We ran r²SCAN on Pd4Sb [C2/m] and found that its unit-cell volume is 643.2 Å³ and its number of atoms in the cell is 40.
We ran r²SCAN on double perovskite Ba₂MnWO₆ [Fm3̄m] (remark: not the ground state) and found that its unit-cell volume is 554.1 Å³ and its number of formula units Z is 4.
When Cu₃PSe₄ [P4̄3m] is calculated with LDA, the unit-cell volume is 159.1 Å³ and the number of formula units Z is 1.
We ran r²SCAN-L on MgAl [Pmmm] and found that its unit-cell volume is 36.83 Å³ and its number of atoms in the cell is 2.
When Cu [Fm3̄m] is calculated with PBE, the unit-cell volume is 48.22 Å³, the number of atoms in the cell is 4 and the volume per atom is 12.05 Å³.
When LaNbS₄ [P1̄] is calculated with r²SCAN+rVV10, the unit-cell volume (60 atoms) is 1298 Å³.
When Ca4Al6WO16 [I-43m] is calculated with revTPSS, the unit-cell volume is 834.3 Å³, the number of atoms in the cell is 54 and the volume per atom is 15.45 Å³.
When Mg₄AuCu [I422] is calculated with r²SCAN+SOC, the unit-cell volume is 225.2 Å³, the number of atoms in the cell is 12 and the volume per atom is 18.77 Å³.
We ran HSE06 on WICl₂ [Amm2] and found that its unit-cell volume (16 atoms) is 608.6 Å³.
We ran PBEsol on CdHgSeTe [P3m1] and found that its unit-cell volume is 377.5 Å³ and its number of atoms in the cell is 12.
When Zn3Hg3Se5Te [P3m1] is calculated with MACE-MPA-0 (machine-learned potential), the unit-cell volume (Z = 1) is 338.2 Å³ and the volume per atom is 28.18 Å³.
We ran r²SCAN on Na₂SnCl₆ [Fm3̄m] and found that its unit-cell volume is 945.4 Å³ and its number of formula units Z is 4.
We ran r²SCAN+U on Li₆Fe₂O₇ [P1̄] and found that its unit-cell volume is 135.6 Å³, its number of formula units Z is 1 and its volume per atom is 9.040 Å³.
We ran r²SCAN on Mg₁₆Pt₉ [F4̄3m] and found that its unit-cell volume is 1755 Å³ and its number of atoms in the cell is 100.
We ran PBEsol on TiPt₇ [Fm3̄m] and found that its unit-cell volume (32 atoms) is 478.9 Å³.
We ran r²SCAN+rVV10 on Ba3SbP [P21/c] and found that its unit-cell volume is 790.4 Å³ and its number of formula units Z is 4.
When KNa₂DyCl₆ [R3] is calculated with r²SCAN+rVV10, the unit-cell volume (hexagonal axes, 30 atoms) is 820.2 Å³.
When CaZn₂In [P4/mmm] is calculated with PET-OMAD-S (machine-learned potential), the unit-cell volume is 83.34 Å³ and the number of atoms in the cell is 4.
We ran r²SCAN on ZnBeSi₂N₄ [Pc] and found that its unit-cell volume is 148.8 Å³ and its number of formula units Z is 2.
When TaNiCuAl [F4̄3m] is calculated with LDA, the unit-cell volume (16 atoms) is 208.3 Å³ and the volume per atom is 13.02 Å³.
We ran HSE06+D3 on HgAlSCl [P3m1] and found that its unit-cell volume (Z = 1) is 110.1 Å³ and its volume per atom is 27.53 Å³.
We ran r²SCAN on Y₈NSe₄S₃ [R3̄m] and found that its unit-cell volume (hexagonal axes) is 1044 Å³ and its number of formula units Z is 3.
When ordered Hg₀.₂Zn₀.₈S [I4̄] is calculated with PET-OMAD-S (machine-learned potential), the unit-cell volume is 405.2 Å³ and the number of atoms in the cell is 20.
When CdZnTe₂ [P4̄m2] is calculated with Stillinger-Weber (force field), the unit-cell volume is 124.2 Å³ and the number of formula units Z is 1.
We ran LDA on Ba₂N [R3̄m] and found that its unit-cell volume (hexagonal axes, 9 atoms) is 285.3 Å³.
We ran LDA on Sr₂Ca₂Sb₂Se [I4/mmm] and found that its unit-cell volume is 454.8 Å³ and its number of formula units Z is 2.
When Pd6SiGe2 [P-6] is calculated with MACE-MPA-0 (machine-learned potential), the unit-cell volume (Z = 1) is 136.8 Å³.
We ran r²SCAN on Ba₃Ag₂Ge₂Te [R3̄m] and found that its unit-cell volume (hexagonal axes) is 1512 Å³ and its number of formula units Z is 6.
When Co₃Cd₂B₂ [Cmmm] is calculated with HSE06, the unit-cell volume is 170.3 Å³ and the number of atoms in the cell is 14.
When Ge3Sn [P21/m] is calculated with PET-OMAD-S (machine-learned potential), the unit-cell volume is 205.2 Å³, the number of formula units Z is 2 and the volume per atom is 25.64 Å³.
We ran PBEsol on HoCd2 [P6/mmm] and found that its unit-cell volume (Z = 1) is 70.82 Å³.
When Hf₃ZrTi₄Mn₄Ru₄ [P4̄3m] is calculated with r²SCAN (remark: doubtful), the unit-cell volume is 245.2 Å³ and the number of formula units Z is 1.